* C$_{13}$H$_{18}$N$_{4}$O$_{2}$S in P$\bar{1}$, No. 2: HSE theoretical smallest valence-to-conduction band separation at the same k-point 4.41 eV, bandgap calculated with spin–orbit coupling (SOC) 4.38 eV
* ZrPdP in Pnma: r²SCAN intraband plasma frequency 2.58 eV, √⟨v_F²⟩ 3.03 ×10⁵ m/s, λ × ρ$_{0}$ 23.5 ×10⁻¹⁶ Ω m², lowest Drude plasma frequency 2.22 eV, maximum Drude plasma frequency 2.86 eV, product of resistivity and electron mean free path along the most favourable axis 18.6 ×10⁻¹⁶ Ω m²
* Co$_{4}$Fe in R$\bar{3}$m, No. 166: HSE theoretical energy band gap 0.00 eV
* Ba$_{2}$MgZrSe$_{5}$ in Cmc2$_{1}$, No. 36: r2SCAN+rVV10 barium phonon band centre 87 cm⁻¹, magnesium phonon band centre 249 cm⁻¹, zirconium phonon band centre 134 cm⁻¹, selenium phonon band centre 131 cm⁻¹
* Ca$_{3}$PtGa$_{3}$Sn$_{2}$ in P$\bar{6}$2m, No. 189: r²SCAN nearest-neighbour Pt–Ga distance 2.75 Å, nearest-neighbour Ga–Sn distance 2.90 Å, nearest-neighbour Ca–Pt distance 2.94 Å
* LaPdGa in P$\bar{6}$m2, No. 187: r²SCAN DOS within ~0.4 eV of E$_{F}$ 0.721 states/eV per atom
* SrMg$_{2}$P$_{2}$ in P$\bar{3}$m1, No. 164: r²SCAN net magnetic moment μ 0.00 μB per atom
* AgAlSe$_{2}$ in P$\bar{4}$m2, No. 115, (001)-plane biaxial strain: -3%: r2SCAN+D3(BJ) strain energy per atom 9.812 meV per atom, mean in-plane stress σ$_{∥}$ (positive = tensile) -2.199 GPa
* Ta2MoS5Se in Cm, sheet, 1 layer: MS1 DOS within ~0.2 eV of E$_{F}$ 0.589 states/eV per atom
* NaTbF$_{4}$ in I4$_{1}$/amd, No. 141: HSE (remark: 4f levels left out) theoretical energy band gap 9.22 eV
* Ca$_{5}$P$_{8}$ in C2/m, No. 12: LDA atomic volume 21.3 Å3/atom
* RaTiN2 in I-42d: r2SCAN+rVV10 ρ$_{calc}$ 7.06 g/cc, decomposition energy (negative if stable) 54 meV per atom, crystal binding energy relative to isolated atoms 5.46 eV per atom
* AlBN$_{2}$ in P$\bar{4}$m2, No. 115, (100)-oriented surface, thickness t = 12.6 Å: HSE theoretical minimum direct band gap 3.826 eV
* CaRuSi$_{2}$ in P2$_{1}$/m, No. 11: r²SCAN real part of the relative permittivity at 633 nm 4.1, imaginary permittivity ε″ at 633 nm 12
* Ba2ZnSi2S7 in C2/c: r2SCAN+rVV10 maximum phonon wavenumber 631 cm⁻¹, zone-center wavenumber ν$_{LO}$ of the highest longitudinal mode 631 cm⁻¹, mean vibrational frequency 234 cm⁻¹, θ$_{D}$ (from mean phonon frequency) 448 K, widest phononic band gap 35 cm⁻¹, phonon zero-point energy E$_{ZP}$ 43.5 meV per atom
* Ru$_{3}$RhGa$_{4}$ in Pmmm, No. 47: r²SCAN bare intraband plasma frequency ħω_p 6.00 eV, lowest of the three principal unscreened plasma energies 5.27 eV, energy of the lowest-lying plasmon 19.71 eV, percentage of solar radiation absorbed by an opaque slab 40 %, T$_{vis}$ of a 10 nm film 36 %, bandwidth of hyperbolic dispersion 0.00 eV
* NaSmTe$_{2}$ in R$\bar{3}$m, No. 166: HSE S$_{undoped}$(900 K) -237 uV/K
* CoRuRh$_{4}$ in Pmmm, No. 47: r²SCAN E$_{form}$ 0.05 eV per atom
* NaAlSeS in I2$_{1}$2$_{1}$2$_{1}$, No. 24: r²SCAN average Bader volume of Na 10.4 Å3, average Bader volume of Al 5.7 Å3, average Bader volume of Se 42.9 Å3, average Bader volume of S 37.9 Å3
* Cs$_{2}$SnSe$_{3}$ in C2/m, No. 12: r2SCAN+rVV10 E_above_hull 0.0 meV per atom, crystal binding energy relative to isolated atoms 3.30 eV per atom, ρ$_{calc}$ 4.38 g/cc, formation enthalpy with spin-orbit coupling -1.110 eV per atom
* KCdCl$_{3}$ in Pnma, No. 62, calculated at 300 K: r2SCAN+rVV10 Λ$_{median}$ of heat-carrying phonons 7.7 nm, κ-weighted median phonon speed 1.6 km/s, thermal-conductivity-weighted median phonon lifetime 4.5 ps
* PdCu2Al3 in P4/mmm, +1.6% biaxial strain in the (001) plane: MACE-MPA-0 (machine-learned potential) atomic volume 13.8 Å3/atom
* BaSr$_{3}$Ca$_{2}$Mo$_{2}$O$_{12}$ in R3m, No. 160, electrons as charge carriers: HSE06 with spin–orbit coupling 300 K Seebeck coefficient when doped to 1e+18 carriers per cubic centimeter -613 uV/K, 300 K Seebeck coefficient when doped to 1e+19 carriers per cubic centimeter -416 uV/K, 300 K Seebeck coefficient when doped to 1e+20 carriers per cubic centimeter -226 uV/K, 300 K Seebeck coefficient when doped to 1e+21 carriers per cubic centimeter -82 uV/K
* Rb$_{3}$U$_{3}$NpS$_{8}$ in R$\bar{3}$m, No. 166: r2SCAN+rVV10 nearest-neighbour U–S distance 2.78 Å, nearest-neighbour Np–S distance 2.80 Å, nearest-neighbour Rb–S distance 3.33 Å